We ran r2SCAN on NaNdO$_2$ (#141) (calculated at 600 K) and found that its upper cut-off frequency enclosing 50% of the integrated spectral thermal conductivity κ(ω) is 55 cm-1 and its upper cut-off frequency enclosing 90% of the integrated spectral thermal conductivity κ(ω) is 239 cm-1.

We ran r2SCAN on Hf$_2$PdSi$_2$ (#127) and found that its ε$_2$^inter(3 eV) is 16 and its ε$_2$^inter(5 eV) is 9.7.

When BaScO$_3$ (#221) is calculated with HSE06 (remark: the magnetic order is undecided), the largest local moment is 0.36 μ_B, the J$_s$ is 0.16 T and the energy of the lowest non-ferromagnetic order relative to the ferromagnetic state is 20 meV per magnetic atom.

When FrCu2Cl3 (Cmcm) is calculated with r²SCAN+rVV10, the c-axis electron effective mass is 0.38 m0, the electron effective mass along [100] is 0.40 m0 and the effective electron mass in the b direction is 0.40 m0.

When CsK2P (Fm-3m) (on the lattice of RbK2P) is calculated with r2SCAN, the min. optical phonon freq. at Γ (imag. as negative) is 82.19 cm-1, the average electronic part of the relative permittivity is 5.807, the n$_∞$ (orientational average) is 2.410 and the extraordinary minus ordinary refractive index is 0.000.

We ran r²SCAN+rVV10 on LaOBr on phosphorene and found that its binding energy per unit area is 13.0 meV/Å^2, its interlayer distance is 3.49 Å and its interfacial dipole is -0.114 eV.

We ran HSE06 on P$_{O}$ in a-O$_{0.6}$Al$_{0.4}$ (remark: this method missed its lab check; a learned potential made the glass; often inside a band) and found that its σ of the vertical level E − E$_V$ over sites, q = +1 → 0 is 0.28 eV.

We ran r2SCAN on Mn$_2$Pd$_{12}$BiSb (#139) (collinear AFM, moments changing sign from one (101) plane to the next) and found that its V/N is 15.9 A^3/atom.